Simulation summary

MgV₄S₈ (F-43m), temperature: 300 K
functional: r2SCAN meta-GGA
frequency below which heat is carried (50%): 57 cm-1
frequency below which heat is carried (90%): 101 cm-1

Sn₄S₇Se (R3m)
functional: PET-OMat-S (machine-learned potential)
energy of formation: -0.38 eV per atom

stannic sulfate (P-3)
functional: HSE06 hybrid DFT
net moment: 0.00 μB per atom

PtSe (R-3m)
functional: r²SCAN+rVV10
energy of formation: -0.32 eV per atom

C-type Dy₂O₃(110)/cubic CaF₂(110) junction
functional: r²SCAN+rVV10 with HSE06 band edges
remark: 4f levels left out
valence offset (film less substrate): 2.87 eV
conduction offset (film less substrate): -1.13 eV

Zr₃AgC (Cmcm)
functional: r2SCAN meta-GGA
resistivity times mean free path along worst axis: 23.1 ×10⁻¹⁶ Ω m²

Sc₂PtGa (P2₁/m)
functional: r2SCAN meta-GGA
mean Bader basin volume (Sc): 11.4 Å³
mean Bader basin volume (Pt): 29.2 Å³
mean Bader basin volume (Ga): 23.1 Å³

Zn₂TaN₃ (Cmc2₁)
functional: r2SCAN meta-GGA
field gradient Vzz (Zn): 4.29 ×10²¹ V/m²
field gradient's asymmetry (Zn): 0.23
quadrupole coupling size (Zn): 12.6 MHz
highest NQR line (Zn): 3.75 MHz
field gradient Vzz (Ta): -6.84 ×10²¹ V/m²
field gradient's asymmetry (Ta): 0.90

α-elemental tin
functional: HSE06+SOC
undoped Seebeck coefficient (300 K): -141 μV/K
undoped Seebeck coefficient (600 K): -134 μV/K
undoped Seebeck coefficient (900 K): -121 μV/K

Ti₃Rh₄Sn (Pmma)
functional: r2SCAN meta-GGA
net moment: 0.00 μB per atom

titanous chloride (C2/m)
functional: r²SCAN+U+rVV10
elastic constant (C44): 5.1 GPa
elastic constant (C55): 3.3 GPa
elastic constant (C66): 19.1 GPa
elastic constant (C15): 0.4 GPa
elastic constant (C25): -0.9 GPa
elastic constant (C35): -0.1 GPa

Ba₂Zn₂P₂O (C2/m)
functional: r2SCAN meta-GGA
bulk modulus: 61 GPa

CaRuPF (P4/nmm)
functional: r2SCAN meta-GGA
mean Bader basin volume (Ca): 12.4 Å³
mean Bader basin volume (Ru): 17.1 Å³
mean Bader basin volume (P): 20.4 Å³
mean Bader basin volume (F): 13.4 Å³

Mg2In2SeS4 (P-3m1), temperature: 300
functional: HSE06+D3
lattice thermal conductivity along c at 300 K by the Boltzmann equation in HSE06: 2.20 W/(m K)

Ba₃Al(BO₃)₃ (R-3), Be_B
functional: HSE06 hybrid DFT
remark: further charges may be stable
transition level above valence band (+1/-1): 1.38 eV
transition level below conduction band (+1/-1): 4.96 eV

Sn₃(PO₄)F₃ (R3)
functional: r2SCAN meta-GGA
percent change of axes for 1 percent of volume (a): 0.41
percent change of axes for 1 percent of volume (c): 0.19